r2SCAN+rVV10 gives a two-dimensional structure of WSnS2Se2 (Cm, no. 8) (number of layers: 1) a formation energy from the elements of -0.25 eV/atom.

DFT (r2SCAN) gives Zr5Sn3Ge (P63/mcm) a L* value of 75, a CIELAB a* of 3, a CIELAB b* of 3 and a C*ab of 4.